Within r²SCAN, V2Pd9Ag (P4/mmm) is found to have a total spin moment per formula unit of 0.00 μB.